DFT results

With r2SCAN+rVV10, we obtain for tetragonal Cs₄USe₄ [I4̄2m, No. 121] a field gradient Vzz (Cs) of 6.52 ×10²¹ V/m², a field gradient's asymmetry (Cs) of 0.31, a quadrupole coupling size (Cs) of 0.540 MHz, a highest NQR line (Cs) of 0.115 MHz, a field gradient Vzz (Se) of -6.16 ×10²¹ V/m² and a field gradient's asymmetry (Se) of 0.51.
With r²SCAN, we obtain for SrZn(SeO4)2 [R-3] a field gradient Vzz (Sr) of 1.42 ×10²¹ V/m², a field gradient's asymmetry (Sr) of 0.00, a quadrupole coupling size (Sr) of 10.5 MHz, a highest NQR line (Sr) of 1.75 MHz, a field gradient Vzz (Zn) of -0.96 ×10²¹ V/m² and a field gradient's asymmetry (Zn) of 0.00.
Calculations on the silver bismuth fluoride Ag$_{5}$BiF$_{8}$ [I$\bar{4}$m2] with r²SCAN yield a field gradient Vzz (Bi) of 0.68 ×10²¹ V/m², a field gradient's asymmetry (Bi) of 0.00, a quadrupole coupling size (Bi) of 6.93 MHz and a highest NQR line (Bi) of 1.16 MHz.
Calculations on O18 Sc2 Se6 Sr3 [R$\bar{3}$c] with r²SCAN yield a field gradient Vzz (Sr) of 4.82 ×10²¹ V/m², a field gradient's asymmetry (Sr) of 0.66, a quadrupole coupling size (Sr) of 35.6 MHz, a highest NQR line (Sr) of 5.71 MHz, a field gradient Vzz (Se) of -36.1 ×10²¹ V/m² and a field gradient's asymmetry (Se) of 0.16.
With r2SCAN+U, we obtain for the potassium lithium plutonium oxide KLiPu$_{2}$O$_{4}$ [Cmcm] a field gradient Vzz (K) of -1.21 ×10²¹ V/m², a field gradient's asymmetry (K) of 0.65, a quadrupole coupling size (K) of 1.77 MHz, a highest NQR line (K) of 0.944 MHz, a field gradient Vzz (Li) of 0.092 ×10²¹ V/m² and a field gradient's asymmetry (Li) of 0.77.
With r2SCAN+rVV10, we obtain for Rb3Ac3ThSe8 [R-3m] a field gradient Vzz (Rb) of -3.12 ×10²¹ V/m², a field gradient's asymmetry (Rb) of 0.04, a quadrupole coupling size (Rb) of 10.1 MHz, a highest NQR line (Rb) of 5.03 MHz, a field gradient Vzz (Ac) of 14.1 ×10²¹ V/m² and a field gradient's asymmetry (Ac) of 0.29.
With r²SCAN, we obtain for intermetallic Y$_{2}$Zn$_{4}$Al$_{3}$ [Cmce] a field gradient Vzz (Y) of 4.23 ×10²¹ V/m² and a field gradient's asymmetry (Y) of 0.01.
With r²SCAN, we obtain for intermetallic Pd$_{3}$Au$_{3}$Zn$_{2}$ [P$\bar{6}$2m] a field gradient Vzz (Pd) of 5.81 ×10²¹ V/m², a field gradient's asymmetry (Pd) of 0.36, a quadrupole coupling size (Pd) of 92.7 MHz, a highest NQR line (Pd) of 27.2 MHz, a field gradient Vzz (Zn) of 3.14 ×10²¹ V/m² and a field gradient's asymmetry (Zn) of 0.00.